Cr2GaC [R-3m, rhombohedral] by r²SCAN → nearest neighbours (Cr–C) 2.00 Å, nearest neighbours (Cr–Ga) 2.70 Å
Pd6GaAs [P4/mmm] by r²SCAN → nearest neighbours (Pd–As) 2.75 Å, nearest neighbours (Pd–Ga) 2.75 Å, nearest neighbours (Pd–Pd) 2.75 Å
TiZnSn [Cmmm, orthorhombic] by r²SCAN → nearest neighbours (Ti–Zn) 2.81 Å, nearest neighbours (Ti–Sn) 2.86 Å
Ti5WAl4 [P4/mmm] by r²SCAN → nearest neighbours (Ti–Al) 2.74 Å, nearest neighbours (Ti–W) 2.74 Å